DFT results

Formula; Symmetry; System; Functional; Remark; Computed band-gap energy [eV]
rubidium potassium copper oxide (Rb2KCuO2); Pnnm; -; DFT-HSE06; -; 2.8
ordered Cs0.5Rb0.5GaH4; R-3m; -; DFT-HSE06; -; 5.7
ordered Sn0.5Si0.5O2; P21/c; -; DFT-r2SCAN; -; 3.0
lanthanum vanadium carbide (La2V2C3); C2/m; -; DFT-r2SCAN; -; 0.0
lithium yttrium indium bromide (Li2YInBr6); R3; -; DFT-HSE06; -; 4.0
NiPt2Se4; Fd-3m; -; DFT-HSE06; -; 0.0
Hf-Ir-Cu compound HfIrCu; Cmcm; biaxially strained by -2.25% in the (010) plane, cell otherwise fixed; DFT-HSE06; -; 0.0
NbMo2Se2Te4; P3m1; at 1.5 GPa; DFT-HSE06; -; 0.0
Ba2Ag(BO3)2; C2/m; -; DFT-HSE06; -; 2.0
LaFClI; R3m; (0001) in-plane biaxial strain of -0.75%; PBEsol+D3; -; 2.8
La2NiGeO6; P21/c; -; DFT-HSE06; -; 4.8
ordered Mg1.5Hg0.5MnS3; P3m1; -; PBEsol+SOC; not the ground state; 0.5